With EAM (force field), we obtain for WTa5Al2 [P-4m2, #115] a unit cell volume (8 atoms) of 146.0 Å³.